First-principles data

Ca2WO5 (calcium tungsten oxide) [No. 5]
functional: r2SCAN
shear modulus of elasticity: 31.4 GPa
Young's modulus (Y): 83.8 GPa
Poisson's ratio: 0.34
ρ: 4.75 g/cm3
bulk modulus B: 82.1 GPa
universal anisotropy factor AU: 2.0

Pd-Bi compound Pd8Bi [No. 139]
functional: r2SCAN
remark: metallic, and in good metals electrons carry most of the heat
bulk/shear modulus ratio: 4.97
vl: 4.13 km s⁻¹
transverse elastic wave velocity vt: 1.65 km s⁻¹
average speed of sound: 1.86 km s⁻¹
Debye characteristic temperature: 221 K
minimum lattice thermal conductivity κ_min: 0.65 W/m·K

CaSr3S4 [P4/mmm]
functional: CHGNet 0.3.0 (machine-learned potential)
mean atomic volume: 26.9 Å³ per atom

Zn4TeSSe2 [No. 8], -2.4% uniaxial strain along [010]
functional: r2SCAN
strain energy Es: 3.679 meV/atom
uniaxial normal stress (compression negative): -2.054 GPa

RbMgFe2Br8 (rubidium magnesium iron bromide) [No. 1]
functional: r2SCAN+U+rVV10
shortest Fe–Br distance: 2.32 Å
shortest Mg–Br distance: 2.57 Å
shortest Rb–Br distance: 3.68 Å

Ti-Ag-Cu compound TiAgCu4 [No. 216]
functional: r2SCAN
N(E) within ~0.4 eV of EF: 0.577 states/eV per atom

SrPdO2 (strontium palladium oxide) [No. 63]
functional: r2SCAN
energy above the hull (EAH): 119 meV/atom
energy of cohesion: 4.67 eV/atom
ρ: 5.93 g/cm3

Rb3Ir2H9 [P63/mmc]
functional: r2SCAN
electron density-of-states effective mass: 2.8 m0
effective DOS Nc (T = 300 K): 1.1e+20 cm^-3
ΔE to next CB: 0.24 eV
mh: 30 m0
hole DOS effective mass: 13 m0
effective density of states at the valence band edge at 300 K: 1.2e+21 cm^-3

CsBaPaS4 (cesium barium protactinium sulfide) [No. 107]
functional: r2SCAN + SOC
SOC-induced valence-band spin splitting: 0.00 meV
linear-in-k valence-band spin-splitting parameter: 0.07 eV Å
conduction-band spin splitting Δc: 0.00 meV

chalcopyrite BeGeAs2
functional: r2SCAN
ΔHf: -0.24 eV/atom

Cs2ScAgF6 (cesium scandium silver fluoride) [No. 225]
functional: HSE06+BSE
EB of the lowest-lying direct exciton: 3.165 eV
real part of the complex refractive index at 589 nm with excitonic effects: 1.593

Np2O3Cl4 [P-1]
functional: r2SCAN+rVV10
energy above the hull (EAH): 61 meV/atom
energy of cohesion: 5.14 eV/atom
ρ: 5.80 g/cm3
E_form (SOC): -2.549 eV/atom

SrLaRh2N2 (strontium lanthanum rhodium nitride) [No. 115]
functional: r2SCAN
EFG tensor eigenvalue Vzz for Sr: -3.35 ×10²¹ V/m²
quadrupole asymmetry parameter for strontium: 0.00
magnitude of CQ(Sr): 24.7 MHz
highest Sr NQR frequency: 4.12 MHz
EFG tensor eigenvalue Vzz for La: -5.70 ×10²¹ V/m²
quadrupole asymmetry parameter for lanthanum: 0.00

La-Co-Cu-Al compound LaCoCuAl5 [No. 44]
functional: r2SCAN
interband imaginary permittivity ε″ at 3 eV: 15
interband imaginary permittivity ε″ at 5 eV: 8.6

Li-Pr-Bi compound Li3PrBi2 [No. 164], conduction-band electrons
functional: r2SCAN + SOC
remark: The undoped crystal's own electrons and holes change the coefficient by 10 μV/K or more up to 10²¹ per cm³ at 300 K, up to 10²¹ at 600 K and up to 10²¹ at 900 K, and the second set's often at heavier doping and lower temperature too. Those values hang on the overlap, and on giving electrons and holes the same relaxation time. r2SCAN can close a real gap. In the DFT code and without spin-orbit coupling, HSE06 gives these bands no gap
(PF/τ)_max (300 K): 7.7 ×10¹⁰ W/(m K² s)
(PF/τ)_max (600 K): 22 ×10¹⁰ W/(m K² s)
(PF/τ)_max (900 K): 36 ×10¹⁰ W/(m K² s)

Zr3Pd4Sb4 (zirconium palladium antimonide) [No. 121]
functional: r2SCAN
electron Fröhlich coupling constant: 0.162
polaron binding energy for electrons: 4.1 meV
electron-polaron mass m_pol: 0.70 m0
effective longitudinal optical phonon frequency: 26 meV

Bi3AsTe6 [No. 160], conduction-band electrons
functional: r2SCAN + SOC
remark: The undoped crystal's own electrons and holes change the coefficient by 10 μV/K or more up to 10¹⁹ per cm³ at 300 K, up to 10¹⁹ at 600 K and up to 10²⁰ at 900 K, and the second set's often at heavier doping and lower temperature too. Those values, of which some even have their sign reversed, hang on the gap, and on giving electrons and holes the same relaxation time. r2SCAN usually makes a gap too narrow. HSE06 gives these bands a gap of 0.07 eV
thermoelectric power at 300 K and a carrier density of 1e+18 cm⁻³: 12 μV K⁻¹
thermoelectric power at 300 K and a carrier density of 1e+19 cm⁻³: -131 μV K⁻¹
thermoelectric power at 300 K and a carrier density of 1e+20 cm⁻³: -63 μV K⁻¹

inverse Heusler Mn2CoGe [F-43m], -1.5% biaxial strain in the (001) plane
functional: LDA
N(E) within ~0.2 eV of EF: 0.829 states/eV per atom
Fermi-surface average of vF: 1.297 10⁵ m/s
spin polarization ratio near the Fermi energy: 86.67 %
maximum spin magnetic moment on a single atom: 2.431 Bohr magnetons
MAE per atom (> 0 for easy axis): 0.032 meV/atom
volumetric magnetocrystalline anisotropy Kmc (positive for easy axis, negative for easy plane): 0.479 MJ/m³

KBa2PuO6 [P21/c]
functional: r2SCAN
electron density-of-states effective mass: 23 m0
effective DOS Nc (T = 300 K): 2.7e+21 cm^-3
gap to the next-higher conduction band in the same spin channel: 0.00 eV
exchange splitting between the conduction band minima of the two spin channels: 0.14 eV
mh: 7.6 m0
hole DOS effective mass: 8.3 m0

Y3HfN4 (yttrium hafnium nitride) [No. 65]
functional: PBEsol + SOC
plasma frequency: 4.9 eV
root-mean-square Fermi velocity: 0.91 ×10⁶ m/s
logarithmic moment ωln of the Eliashberg function: 37 meV
root-mean-square phonon energy ħω_2 weighted by electron–phonon coupling: 44 meV
electron-phonon coupling constant λ times mean square phonon energy: 620 meV²
energy below which phonons contribute 50% of the EPC constant λ: 46 meV

Ir-Cu compound IrCu8 [No. 139]
functional: r2SCAN
ΔHf: 0.04 eV/atom

HgCdO2 (mercury cadmium oxide) [No. 166], conduction-band electrons
functional: r2SCAN + SOC
remark: The undoped crystal's own electrons and holes change the coefficient by 10 μV/K or more up to 10¹⁸ per cm³ at 900 K, and the second set's often at heavier doping and lower temperature too. Those values hang on the gap, and on giving electrons and holes the same relaxation time. r2SCAN usually makes a gap too narrow. HSE06 gives these bands a gap of 1.96 eV
thermoelectric power at 300 K and a carrier density of 1e+18 cm⁻³: -364 μV K⁻¹
thermoelectric power at 300 K and a carrier density of 1e+19 cm⁻³: -177 μV K⁻¹
thermoelectric power at 300 K and a carrier density of 1e+20 cm⁻³: -52 μV K⁻¹

La3AlO6 [Cmc21], N on O's site, site 4a at 0 0.45 0.69
functional: r2SCAN with HSE06 band edges
remark: further charges may be stable
PL band width W(300 K) for electron capture by the 0 state: 0.67 eV

C4H12I6O4Ta2 [No. 2]
functional: r2SCAN+D3(BJ)-ATM
mean atomic volume: 17.5 Å³ per atom